compound, space group, system, method, remark, result
SnPtS, P213, -, r2SCAN shifted to the HSE06 gap, -, refractive index at long wavelengths 4.08; electronic permittivity 16.6; refractive index at 589 nm 5.59; onset of direct absorption at 1 per μm 1.48 eV; calculated onset above band gap 0.34 eV; onset of direct absorption at 10 per μm 1.51 eV
Sr3P2O2S6, P-3m1, -, "a calculation of effective masses (r2SCAN on HSE06's structure, without spin-orbit coupling)", -, "density-of-states mass of the electrons 0.59 mₑ; density-of-states mass of the holes 1.28 mₑ; mean hole mass 0.81 mₑ; electrons' least distance to the next band, among the states near their edge 1.00 eV; electron mass in the lightest direction 0.43 mₑ; electron mass in the heaviest direction 1.18 mₑ"
V2CoMg2O8, Cmce, -, r2SCAN+U, -, "rms displacement at 298 K (Mg, a) 0.070 Å; rms displacement at 298 K (Mg, b) 0.077 Å; rms displacement at 298 K (Mg, c) 0.079 Å; rms displacement at 298 K (Co, a) 0.070 Å; rms displacement at 298 K (Co, b) 0.087 Å; rms displacement at 298 K (Co, c) 0.064 Å"
Sn2Pt2Ba, C2/m, -, DFT (r2SCAN), -, volume 25.6 Å³ per atom
C7H8O2Te, P-1, -, HSE06+D3(BJ), -, calculated band gap 2.87 eV
BiZnBa2Sb, Cmc21, -, r2SCAN+rVV10, -, mean Bader charge (Ba) 1.27 e; mean Bader charge (Zn) 0.14 e; mean Bader charge (Bi) -1.30 e; mean Bader charge (Sb) -1.38 e
Zr4CN3, Pm-3m, -, DFT (r2SCAN), -, reflectance (450 nm) 11 %; reflectance (550 nm) 77 %; reflectance (633 nm) 85 %; reflectance (650 nm) 85 %
a-Sb34Te39Se27, -, -, r2SCAN+rVV10, a learned potential made the glass, density 5.593 g/cm³; Young's modulus 20.481 GPa; mean coordination 2.560; mean bond length 2.780 Å; formation energy -0.070 eV/atom
InAuZr2, P4/mmm, -, DFT (r2SCAN), -, volume 20.5 Å³ per atom
zinc-blende CdTe, F-43m, Cl on Te's site next to Ga on Cd's site, DFT (r2SCAN), -, transition level above valence band (+2/0) 0.68 eV
K3Cr(CO3)(PO4), P21/m, -, hybrid DFT (HSE06), -, sizes of the largest moments within atomic spheres (Cr) 3.13 μB
IrRh2O6, P42/mnm, -, DFT (r2SCAN), -, field gradient Vzz (Rh) -4.05 ×10²¹ V/m²; field gradient's asymmetry (Rh) 0.82
Ta2LaSrO3N3, P1, -, r2SCAN + SOC, -, valence spin splitting 7 meV; conduction spin splitting 18 meV; conduction spin splitting coefficient α 0.23 eV Å
Pm-3m LaZn(110) on a C2/m Zn2V2O7(110) substrate, -, -, r2SCAN+rVV10 with HSE06 band edges, this method failed a lab check: a barrier's change between two metals on one substrate, electron barrier 0.313 eV; hole barrier 3.14 eV
IrGe4, P3121, -, DFT (r2SCAN), -, bulk modulus 123 GPa
FeCu2SiSe4, I-42m, -, r2SCAN and PBEsol+U, -, largest longitudinal e 0.04 C/m²; largest longitudinal d 0.6 pC/N; largest shear d 2.5 pC/N; size of hydrostatic d 0.0 pC/N; largest longitudinal g 5.6 mV m/N; largest thickness coupling k2 0.0 %
Y2NiGa2, C2/m, -, DFT (r2SCAN), -, states at the Fermi level 0.54 per eV per atom
film of ZrGe on AlGaSb2(001), -, -, r2SCAN with HSE06 band edges, this method failed its lab check, electron barrier 0.44 eV; hole barrier 0.41 eV
Sn3CoHf2, Cmmm, -, DFT-PBEsol, -, volume 22.5 Å³ per atom
Pd2HgRb3F9, P-3m1, -, DFT (r2SCAN), -, nearest neighbours (Pd–F) 2.15 Å; nearest neighbours (Hg–F) 2.27 Å; nearest neighbours (Rb–F) 3.07 Å
InAuHo, P-62m, -, DFT (r2SCAN), -, states at Fermi level with spin-orbit coupling 0.31 per eV per atom
VTe3, Cmcm, -, rev-vdW-DF2, -, volume 24.6 Å³ per atom
Bi4Cs3, Immm, -, r2SCAN+rVV10, -, magnetic moment 0.00 μB per atom
Pd4La2Sb3P, P-4m2, -, hybrid DFT (HSE06), -, calculated band gap 0.00 eV